HfNi7 in #187, +1.2% shear strain between [1-100] and [0001] by PBEsol+DMFT -> electronic heat capacity coefficient γ 60.632 mJ/(mol K²)
PtCoNiCu3 in #8 by PBEsol+DMFT -> electronic heat capacity coefficient γ 86.94 mJ/(mol K²)
AgCuO2 in #12 by PBEsol+DMFT -> electronic heat capacity coefficient γ 8.600 mJ/(mol K²)
Zr2MoGe2 in #127 by PBEsol+DMFT -> electronic heat capacity coefficient γ 3.655 mJ/(mol K²)
WNi4Al3 in #139 by PBEsol+DMFT -> electronic heat capacity coefficient γ 11.664 mJ/(mol K²)
Nb2AlC MAX phase, +3.6% shear strain between [1-100] and [11-20] by PBEsol+DMFT -> electronic heat capacity coefficient γ 4.532 mJ/(mol K²) [measured: unstrained Nb2AlC (MAX phase, P63/mmc): Sommerfeld coefficient 6 mJ/(mol K²) (low-temperature heat capacity)]
TaNbW6 in P4/mmm, +1% biaxial strain in the (001) plane by PBEsol+DMFT (remark: doubtful: the k-mesh, or the interpolation on it, may be too coarse) -> electronic heat capacity coefficient γ 6.992 mJ/(mol K²)
TiWCr2N2 (110) in #99, 6.2 Å film by PBEsol+DMFT -> electronic heat capacity coefficient γ 13.146 mJ/(mol K²)